Simulation summary

C24H26N2O14Zn2 [P-1] / r2SCAN+rVV10 / second-order elastic constant C45 -2.0 GPa / second-order elastic constant C46 -5.1 GPa / second-order elastic constant C56 -0.7 GPa
BaLaInS₄ [P2₁/m] / r2SCAN+rVV10 (remark: elastically unstable) / second-order elastic constant C46 -8.7 GPa
Pt₂CuZn [Cmmm] / r2SCAN / second-order elastic constant C44 97.1 GPa / second-order elastic constant C55 60.5 GPa / second-order elastic constant C66 96.4 GPa
C₁₂H₁₂N₂O₁₆Yb₂ [P1̄] / r2SCAN+rVV10 / second-order elastic constant C45 -5.1 GPa / second-order elastic constant C46 -17.3 GPa / second-order elastic constant C56 -1.3 GPa
IrSbP [P21/c] / r2SCAN / second-order elastic constant C11 305 GPa / second-order elastic constant C12 82.8 GPa / second-order elastic constant C13 86.5 GPa / second-order elastic constant C22 379 GPa / second-order elastic constant C23 74.3 GPa / second-order elastic constant C33 321 GPa
Sr₂AlGeAs [P2₁/m] / r2SCAN+rVV10 / second-order elastic constant C46 -1.7 GPa
TaCl₄ [C2/m] / r2SCAN+rVV10 / second-order elastic constant C46 1.2 GPa
Mn₃SiO₄F₂ [Pnma] / r2SCAN+U / second-order elastic constant C44 50.9 GPa / second-order elastic constant C55 36.9 GPa / second-order elastic constant C66 32.7 GPa
henmilite Ca₂Cu[B(OH)₄]₂(OH)₄ [P1̄] / r2SCAN / second-order elastic constant C11 81.4 GPa / second-order elastic constant C12 24.0 GPa / second-order elastic constant C13 29.6 GPa / second-order elastic constant C22 89.4 GPa / second-order elastic constant C23 26.6 GPa / second-order elastic constant C33 87.7 GPa
Pd₅Al₆ [Immm] / r2SCAN / second-order elastic constant C44 83.4 GPa / second-order elastic constant C55 48.2 GPa / second-order elastic constant C66 82.0 GPa
VMoAs₄ [Cm] / r2SCAN / second-order elastic constant C46 15.2 GPa
SrSnSiO5 [C2/c] / r2SCAN / second-order elastic constant C44 12.5 GPa / second-order elastic constant C55 80.5 GPa / second-order elastic constant C66 54.9 GPa / second-order elastic constant C15 42.5 GPa / second-order elastic constant C25 3.0 GPa / second-order elastic constant C35 -21.0 GPa
Lu2Cu(SO4)2(TeO3)2 [P-1] / r2SCAN / second-order elastic constant C44 32.7 GPa / second-order elastic constant C55 25.5 GPa / second-order elastic constant C66 33.0 GPa / second-order elastic constant C14 -9.0 GPa / second-order elastic constant C15 -8.8 GPa / second-order elastic constant C16 2.1 GPa
Nb₃FeB₇ [Cmcm] / r2SCAN / second-order elastic constant C44 207 GPa / second-order elastic constant C55 219 GPa / second-order elastic constant C66 207 GPa
C₂₂H₁₈O₆ [C2] / r2SCAN+rVV10 / second-order elastic constant C11 27.9 GPa / second-order elastic constant C12 8.6 GPa / second-order elastic constant C13 19.5 GPa / second-order elastic constant C22 21.8 GPa / second-order elastic constant C23 5.0 GPa / second-order elastic constant C33 32.6 GPa
Ca₂LaAu₆ [P6/mmm] / r2SCAN / second-order elastic constant C11 133 GPa / second-order elastic constant C12 119 GPa / second-order elastic constant C13 41.7 GPa / second-order elastic constant C33 66.6 GPa / second-order elastic constant C44 17.8 GPa
Sc₈RhSn₂ [Immm] / r2SCAN / second-order elastic constant C11 135 GPa / second-order elastic constant C12 43.3 GPa / second-order elastic constant C13 41.0 GPa / second-order elastic constant C22 130 GPa / second-order elastic constant C23 53.7 GPa / second-order elastic constant C33 118 GPa
Mg₆PdO₈ [Fm3̄m] / r2SCAN / second-order elastic constant C11 276 GPa / second-order elastic constant C12 83.2 GPa / second-order elastic constant C44 115 GPa
Bi2CuFeO6 [R3] / r2SCAN+U / second-order elastic constant C15 1.6 GPa
CuGaCl₄ [Pna2₁] / r2SCAN / second-order elastic constant C11 20.1 GPa / second-order elastic constant C12 7.4 GPa / second-order elastic constant C13 3.7 GPa / second-order elastic constant C22 11.0 GPa / second-order elastic constant C23 3.7 GPa / second-order elastic constant C33 28.0 GPa
Pd₅AuZn₄ [P4/mmm] / r2SCAN / second-order elastic constant C11 227 GPa / second-order elastic constant C12 113 GPa / second-order elastic constant C13 149 GPa / second-order elastic constant C33 187 GPa / second-order elastic constant C44 82.9 GPa / second-order elastic constant C66 58.6 GPa
Nb4BSe5 [C2/m] / r2SCAN / second-order elastic constant C46 -7.7 GPa
Ti₆PtAl₂ [P6̄2m] / r2SCAN / second-order elastic constant C11 226 GPa / second-order elastic constant C12 110 GPa / second-order elastic constant C13 79.6 GPa / second-order elastic constant C33 207 GPa / second-order elastic constant C44 75.8 GPa
GdLuO3 [Pnma] / r2SCAN / second-order elastic constant C11 322 GPa / second-order elastic constant C12 117 GPa / second-order elastic constant C13 113 GPa / second-order elastic constant C22 198 GPa / second-order elastic constant C23 110 GPa / second-order elastic constant C33 269 GPa